DFT results

crystal; symmetry; system; functional; remark; result
hexagonal Al5C3N; P63mc, hexagonal; +0.5% uniaxial deformation along [11-20]; DFT (r2SCAN); -; "energy relative to the unstrained structure 0.270 meV per atom; σ (uniaxial, tension positive) 1.526 GPa"
rhombohedral H2HfSe; R3m, rhombohedral; -2.25% biaxial strain parallel to (0001); BLYP; -; "energy relative to the unstrained structure 11.39 meV per atom; mean in-plane stress σ_∥ (positive = tensile) -6.475 GPa"
scheelite-type O4PbW; -; +1% uniaxial deformation along [001]; SevenNet-l3i5 (machine-learned potential); -; "energy relative to the unstrained structure 0.275 meV per atom; σ (uniaxial, tension positive) 0.556 GPa"
ilmenite NaNbO3; -; -1% biaxial strain parallel to (0001); DFT (PBEsol); -; "energy relative to the unstrained structure 2.307 meV per atom; mean in-plane stress σ_∥ (positive = tensile) -2.911 GPa"
trigonal GeO6PbSe; P312, trigonal; -1.5% uniaxial deformation along [0001]; MACE-MPA-0 (machine-learned potential); -; "energy relative to the unstrained structure 1.002 meV per atom; σ (uniaxial, tension positive) -1.602 GPa"
tetragonal AgO4PZn; I-4, tetragonal; biaxially strained by +1.6% in the (001) plane, cell otherwise fixed; SevenNet-0 (machine-learned potential); -; "energy relative to the unstrained structure 3.493 meV per atom; mean in-plane stress σ_∥ (positive = tensile) 2.280 GPa"
cubic Bi2Ge2O7; Fd-3m, cubic; +2.4% uniaxial deformation along [001]; PET-OMAD-S+D3(BJ) (machine-learned potential); -; "energy relative to the unstrained structure 4.438 meV per atom; σ (uniaxial, tension positive) 5.045 GPa"
tetragonal intermetallic Ti2Cr; I4/mmm, tetragonal; +3% biaxial strain parallel to (001); MACE-MPA-0 (machine-learned potential); -; "energy relative to the unstrained structure 14.99 meV per atom; mean in-plane stress σ_∥ (positive = tensile) 5.093 GPa"
triclinic BeGeNa2SSe3; P1, triclinic; +0.75% biaxial strain parallel to (001); DFT (r2SCAN); -; "energy relative to the unstrained structure 0.861 meV per atom; mean in-plane stress σ_∥ (positive = tensile) 0.583 GPa"
orthorhombic calcium europium iron silicide (CaEuFe4Si4); Cmmm, orthorhombic; biaxially strained by -3% in the (010) plane, cell otherwise fixed; MACE-MPA-0 (machine-learned potential); -; "energy relative to the unstrained structure 22.92 meV per atom; mean in-plane stress σ_∥ (positive = tensile) -8.308 GPa"
hexagonal AlB2N3; P63mc, hexagonal; -1% biaxial strain parallel to (0001); PET-OMat-S (machine-learned potential); -; "energy relative to the unstrained structure 3.260 meV per atom; mean in-plane stress σ_∥ (positive = tensile) -7.109 GPa"
monoclinic intermetallic V2W2Mo3; C2/m, monoclinic; -2.25% biaxial strain parallel to (001); DFT (r2SCAN); -; "energy relative to the unstrained structure 22.85 meV per atom; mean in-plane stress σ_∥ (positive = tensile) -10.99 GPa"
rhombohedral AuCa2ClO2; R-3m, rhombohedral; -2% biaxial strain parallel to (0001); DFT (r2SCAN); -; "energy relative to the unstrained structure 6.313 meV per atom; mean in-plane stress σ_∥ (positive = tensile) -2.732 GPa"
orthorhombic scandium manganese copper silicide (Sc2MnCuSi4); Amm2, orthorhombic; +2.4% biaxial strain parallel to (001); CHGNet 0.3.0 (machine-learned potential); -; "energy relative to the unstrained structure 10.13 meV per atom; mean in-plane stress σ_∥ (positive = tensile) 4.511 GPa"
tetragonal barium cobalt gold nitride (Ba2CoAuN); P4/mmm, tetragonal; +0.5% biaxial strain parallel to (001); PET-OMat-S (machine-learned potential); -; "energy relative to the unstrained structure 0.485 meV per atom; mean in-plane stress σ_∥ (positive = tensile) 0.638 GPa"
HgHfCl6; R-3; +4.5% uniaxial strain along [0001]; r2SCAN+D3(BJ)-ATM; -; "energy relative to the unstrained structure 6.204 meV per atom; σ (uniaxial, tension positive) 1.764 GPa"
orthorhombic hafnium oxide (HfO2); Pca21, orthorhombic; -2% uniaxial deformation along [010]; PET-MAD-S 1.6 (machine-learned potential); -; "energy relative to the unstrained structure 4.720 meV per atom; σ (uniaxial, tension positive) -6.686 GPa"
monoclinic lithium aluminum iridium oxide (Li2AlIrO4); P2/m, monoclinic; -1% biaxial strain parallel to (100); r2SCAN+SOC; -; "energy relative to the unstrained structure 2.368 meV per atom; mean in-plane stress σ_∥ (positive = tensile) -4.306 GPa"
orthorhombic C4H16Cl6N2Pt; Immm, orthorhombic; -2.4% axial strain along [100] at fixed cross-section; r2SCAN+rVV10; -; "energy relative to the unstrained structure 0.600 meV per atom; σ (uniaxial, tension positive) -0.651 GPa"
cubic O3SiSr; Pm-3m, cubic; -1% biaxial strain parallel to (001); rigid-ion Morse (force field); -; "energy relative to the unstrained structure 1.053 meV per atom; mean in-plane stress σ_∥ (positive = tensile) -1.640 GPa"
fcc Al; -; -3.6% axial strain along [111] at fixed cross-section; MEAM (force field); -; "energy relative to the unstrained structure 8.854 meV per atom; σ (uniaxial, tension positive) -4.976 GPa"
monoclinic Al6AsP5; Cm, monoclinic; +2% uniaxial deformation along [001]; GFN1-xTB (tight binding); -; "energy relative to the unstrained structure 2.556 meV per atom; σ (uniaxial, tension positive) 1.904 GPa"
half-Heusler GeHfPt; -; +3.6% uniaxial deformation along [001]; optB88-vdW; -; "energy relative to the unstrained structure 9.175 meV per atom; σ (uniaxial, tension positive) 4.125 GPa"
Ba2WCuO6; I4/mmm; +2% biaxial strain in the (001) plane, other dimensions held; SevenNet-0 (machine-learned potential); -; "energy relative to the unstrained structure 9.670 meV per atom; mean in-plane stress σ_∥ (positive = tensile) 5.144 GPa"
monoclinic Ag2CdSSnTe3; Cm, monoclinic; -3% uniaxial deformation along [010]; vdW-DF2; -; "energy relative to the unstrained structure 3.264 meV per atom; σ (uniaxial, tension positive) -0.961 GPa"
HfZr5GaSb2; Amm2; -3% biaxial strain in the (001) plane, other dimensions held; PET-OMAD-S (machine-learned potential); -; "energy relative to the unstrained structure 30.69 meV per atom; mean in-plane stress σ_∥ (positive = tensile) -8.301 GPa"
tetragonal intermetallic InBi; P4/nmm, tetragonal; -3.6% biaxial strain parallel to (100); PET-OMat-S (machine-learned potential); -; "energy relative to the unstrained structure 6.841 meV per atom; mean in-plane stress σ_∥ (positive = tensile) -0.374 GPa"
orthorhombic intermetallic HfNi5; Cmmm, orthorhombic; -3% biaxial strain parallel to (100); DFT (PBEsol); -; "energy relative to the unstrained structure 18.82 meV per atom; mean in-plane stress σ_∥ (positive = tensile) -9.214 GPa"
monoclinic sodium gallium arsenide (NaGaAs); C2/m, monoclinic; -3% biaxial strain parallel to (001); DFT (LDA); -; "energy relative to the unstrained structure 10.39 meV per atom; mean in-plane stress σ_∥ (positive = tensile) -2.608 GPa"
Au3Cu; Pm-3m; +2% biaxial strain in the (111) plane; EAM (force field); -; "energy relative to the unstrained structure 7.544 meV per atom; mean in-plane stress σ_∥ (positive = tensile) 3.675 GPa"
perovskite-type Mn4C; Pm-3m; +2.4% uniaxial strain along [001]; DFT (r2SCAN); doubtful; "energy relative to the unstrained structure 0.461 meV per atom; σ (uniaxial, tension positive) 0.361 GPa"
Hf3S5Te; P3m1; +3.6% biaxial strain in the (0001) plane; r2SCAN+D3(BJ); -; "energy relative to the unstrained structure 26.97 meV per atom; mean in-plane stress σ_∥ (positive = tensile) 5.000 GPa"